compound; space group; method; remark; result
Cd2Mg2SeTe3; R3m; PET-OMat-S (machine-learned potential); -; "cell volume (hexagonal axes) 804.4 Å³; number of formula units Z 3"
Pb3ZrTi2O9; Cmm2; PET-OMAD-S (machine-learned potential); doubtful: it relaxed to a cell whose proportions differ from the given one's by over 8%; volume of the conventional unit cell (Z = 2) 396.6 Å³
MgGa2; Fd-3m; PET-OMAD-S (machine-learned potential); -; volume of the unit cell (Z = 8) 447.4 Å³
LiSrNpN3; Cmcm; r2SCAN; -; cell volume V (Z = 4) 329.5 Å³
KAsF6; R-3; PBEsol; -; "cell volume V (hexagonal axes, 24 atoms) 350.1 Å³; volume per atom 14.59 Å³"
L12 FePt3; -; PBEsol; not the ground state; "conventional cell volume 57.34 Å³; number of atoms in the cell 4"
V4CuGa; Cmmm; r2SCAN; -; "volume of the unit cell 159.9 Å³; number of atoms in the cell 12"
SnTaS2; P6_3/mmc; r2SCAN+rVV10; -; "cell volume 166.0 Å³; number of formula units Z 2; volume per atom 20.75 Å³"
La6SbAs3Se2; C2; PBEsol; -; "unit-cell volume 694.7 Å³; number of atoms in the cell 24"
FePt6Ag; P4/mmm; r2SCAN; -; "unit cell volume 121.1 Å³; number of formula units Z 1"
Cs3RbSe2; P-4m2; PBEsol; -; volume of the unit cell (6 atoms) 278.2 Å³
MgHg2Zn3S6; P3m1; r2SCAN; -; "unit cell volume 265.3 Å³; number of atoms in the cell 12; volume per atom 22.11 Å³"
TiVSnS6; R3; rev-vdW-DF2; -; "volume of the conventional unit cell (hexagonal axes) 540.6 Å³; number of atoms in the cell 27"
ScYGaN3; P3m1; PBE; -; "unit-cell volume 71.64 Å³; number of formula units Z 1; volume per atom 11.94 Å³"
B5N3PAs; Imm2; r2SCAN; -; "conventional cell volume 166.5 Å³; number of formula units Z 2"
GeSi2; C2/m; SevenNet-0 (machine-learned potential); -; unit cell volume (24 atoms) 513.7 Å³
InGaNSb; Pmm2; MACE-MPA-0 (machine-learned potential); doubtful: it relaxed to a cell whose proportions differ from the given one's by over 8%; unit-cell volume (Z = 1) 86.01 Å³
Ta3WMo; C2/m; r2SCAN; -; "cell volume 339.9 Å³; number of atoms in the cell 20"
ScHf3Zr2; P-62m; HSE06; -; "unit cell volume 139.2 Å³; number of formula units Z 1"
SiSn; I2_12_12_1; MACE-MPA-0 (machine-learned potential); -; volume of the conventional unit cell (16 atoms) 437.0 Å³
CdHgSTe; Cm; SOGGA11; -; "unit cell volume 533.0 Å³; number of formula units Z 4"
Rb2LiAg3F12; R-3; r2SCAN; -; unit cell volume (hexagonal axes, Z = 3) 826.2 Å³
Ca3Ti2Si4O14; C2/c; r2SCAN+U; -; "cell volume 1099 Å³; number of atoms in the cell 92; volume per atom 11.95 Å³"
Zr2MoSi2; P4/mbm; r2SCAN; -; "cell volume 171.3 Å³; number of atoms in the cell 10"